DFT results

| Compound | Space group | Functional | Result |
|---|---|---|---|
| BaRhSi | P2_13 | r2SCAN | unit-cell volume 292.9 Å³; number of formula units Z 4 |
| AsS2 | P-3m1 | r2SCAN | unit cell volume (3 atoms) 63.33 Å³; volume per atom 21.11 Å³ |